Calculated properties

## InPdSn2 (Cmce)
r²SCAN+rVV10 results
unit cell volume (32 atoms): 710.1 Å³

## Sr2LaRh4Sb3 (P-4m2)
r²SCAN results
cell volume (Z = 1): 232.6 Å³
volume per atom: 23.26 Å³

## NbPd8Ti (P4/m)
PET-MAD-S 1.6 (machine-learned potential) results
unit-cell volume: 151.9 Å³
number of formula units Z: 1

## FeN2NiSr2 (P4_2/mnm)
r²SCAN results
unit cell volume: 206.3 Å³
number of atoms in the cell: 12

## CNTaZr2 (C2)
r²SCAN+SOC results
unit-cell volume: 280.6 Å³
number of formula units Z: 4
volume per atom: 14.03 Å³

## BiBr4O4Pr3 (P4mm)
r²SCAN results
conventional cell volume (Z = 1): 262.1 Å³

## MgMnTa4O12 (Cmmm)
HSE06 results
volume of the conventional unit cell (36 atoms): 417.6 Å³

## S3Se3Sn2V (R3)
rVV10 results
cell volume (hexagonal axes, Z = 3): 646.3 Å³
volume per atom: 23.94 Å³

## CdGaInSe2Te2 (C2)
r²SCAN+SOC results
conventional cell volume (14 atoms): 440.8 Å³

## AlGa3Pd3Sr2Zn (Cm)
PET-OMat-S (machine-learned potential) results
volume of the unit cell: 827.0 Å³
number of atoms in the cell: 40

## 2H-BaNiO3 (P63/mmc)
r²SCAN+rVV10 results
conventional cell volume: 130.0 Å³
number of atoms in the cell: 10
volume per atom: 13.00 Å³

## O4SeTi (Pc)
r²SCAN+rVV10 results
cell volume (12 atoms): 154.7 Å³
volume per atom: 12.89 Å³